* PtP2S6 in C2: DFT-r2SCAN powder d 48.5 pm/V, largest d with pump and harmonic polarised alike 72.7 pm/V, Miller ratio 0.119 pm/V